formula, symmetry, functional, result
AuZnGa2, "Cmcm, orthorhombic", r2SCAN, cell volume V 278.1 Å³; number of atoms in the cell 16
LaRuSn2, "Cmcm, orthorhombic", r2SCAN, conventional cell volume 400.6 Å³; number of atoms in the cell 16
YAg8Ga4, "I4/mmm, tetragonal", r2SCAN, unit cell volume 457.6 Å³; number of atoms in the cell 26
Ga10SbP7As2, "Pm, monoclinic", PBEsol, unit cell volume (20 atoms) 427.0 Å³
AlIn3NPAs2, "Pmm2, orthorhombic", PBEsol, unit-cell volume 179.9 Å³; number of formula units Z 1; volume per atom 22.49 Å³
Ti3Mo2Co, "P4/mmm, tetragonal", PBEsol, cell volume 86.63 Å³; number of atoms in the cell 6; volume per atom 14.44 Å³
ScSn3Si4, Pm-3m, PBE, unit-cell volume (8 atoms) 178.5 Å³
Ba2LaTaO6, "C2/m, monoclinic", TM, conventional cell volume 322.8 Å³; number of formula units Z 2
K2B4N5H, "P21/c, monoclinic", r2SCAN, cell volume V 654.7 Å³; number of formula units Z 4
LuZrNi2H6, Amm2, r2SCAN, cell volume V (20 atoms) 164.0 Å³
La2CoAg, "P21/m, monoclinic", PBEsol, volume of the conventional unit cell 192.7 Å³; number of atoms in the cell 8
LiInIr4O8, "F-43m, cubic", PBE, volume of the unit cell (56 atoms) 706.1 Å³; volume per atom 12.61 Å³